First-principles data

rhombohedral ordered In0.5Ga0.5P (R-3m) by r2SCAN -> E_f -0.05 eV per atom
FeClF2 (Cc) by r²SCAN+U -> magnetic moment 0.00 μB/atom
NiGeO3 (R3c) by r²SCAN+U -> maximum local moment m_max 1.68 μB, saturation magnetization 0.00 T, energy of the lowest non-ferromagnetic order relative to the ferromagnetic state -2 meV per magnetic atom
tetragonal B2BeCaO5 (I-4), gap: HSE06, wavelength: 589, thickness: 500 by r²SCAN with independent particles and HSE06's gap, where absorption reaches 1 per μm (remark: by direct transitions alone, 0.86 eV above the indirect gap) -> photon energy at which the absorption coefficient reaches 1 μm⁻¹ 6.72 eV
ZnSO4 (I-4) by r²SCAN+rVV10 -> magnetic moment 0.00 μB/atom
RhPt (P4/mmm) by PBE -> volume per atom 14.9 A^3/atom
cubic Co3Ga (Fm-3m), transition: Curie by PBE linear response, mean field -> TC^MFA (linear response) 1215 K
hexagonal Cl3InV (P63/mmc) by PBE+U+D3 -> electronic part of the relative permittivity (εel) 4.17, lowest Γ-point optical vibrational wavenumber -38 cm^-1, wavenumber of the highest vibrational mode at the Brillouin zone center with TO–LO splitting 315 cm^-1
monoclinic C3Si5 (Pm) by r2SCAN -> E_f 0.15 eV per atom
rhombohedral Ag12Ga2Hg3Mg3 (R32), wavelength: 633, thickness: 10 by PBEsol -> average 400–700 nm optical absorption per particle volume for a small spherical nanoparticle in water 12.3 μm² per μm³, average 700–1350 nm optical absorption per particle volume for a small spherical nanoparticle in water 2.3 μm² per μm³, average interband ε2 from 800 to 2500 nm 72.7
orthorhombic Al2GaN3 (Cmc21) by a calculation of effective masses (r²SCAN on HSE06's structure, without spin-orbit coupling) -> effective hole mass mh* along the direction of smallest mass 0.51 m₀, hole effective mass in the heaviest direction 2.99 m₀, energy separation between the highest and second-highest valence bands at the VBM k-point 0.10 eV, minimum interband spacing to the next-higher band over near-edge electron states 1.64 eV, smallest energy separation to the next band among states near the valence band maximum 0.03 eV
cubic AuOTi3 (Pm-3m) by r²SCAN+rVV10 -> magnetic moment 0.38 μB/atom